{"formula": "Ca10Bi4O3", "sg": "No. 139", "xc": "HSE06", "density of states within about 0.4 eV of the Fermi level [states/eV per atom]": 0.352}
{"formula": "CaAu2Ge2", "sg": "No. 139", "case": "Ca_{Au}[0], cell size N_atoms = 25", "xc": "BEEF-vdW", "density of states within about 0.4 eV of the Fermi level [states/eV per atom]": 0.305}
{"formula": "Ba2MnSe4", "sg": "I4/mmm", "xc": "BEEF-vdW", "remark": "not the ground state", "density of states within about 0.4 eV of the Fermi level [states/eV per atom]": 0.709, "largest spin moment on one atom [μB]": 3.165}
{"formula": "Ta", "sg": "Im-3m", "case": "Y substituting for Ta, 1 in 32", "xc": "r²SCAN", "density of states within about 0.4 eV of the Fermi level [states/eV per atom]": 1.262}
{"formula": "LaZnGa3", "sg": "No. 2", "case": "V_{Zn}[0], cell size N_atoms = 30", "xc": "r²SCAN", "density of states within about 0.4 eV of the Fermi level [states/eV per atom]": 0.302}
{"formula": "InGaAsSb", "sg": "P4mm", "case": "Ge substituting for As, 1 in 8", "xc": "PBEsol", "density of states within about 0.4 eV of the Fermi level [states/eV per atom]": 0.413}
{"formula": "Hf2Pt3Ni3", "sg": "No. 194", "case": "Y_{Hf} (site 2 of 2), 1/12 substitution", "xc": "PBEsol", "density of states within about 0.4 eV of the Fermi level [states/eV per atom]": 0.384}
{"formula": "Mg4Ru2CuAg", "sg": "No. 123", "case": "superlattice with 1/1 periodicity", "xc": "HSE12s", "density of states within about 0.4 eV of the Fermi level [states/eV per atom]": 0.331, "shear modulus (Hill average) [GPa]": 57.51, "Young's modulus (Hill average) [GPa]": 145.0, "elastic constant C11 [GPa]": 172.2, "elastic constant C12 [GPa]": 58.27, "elastic constant C13 [GPa]": 73.56}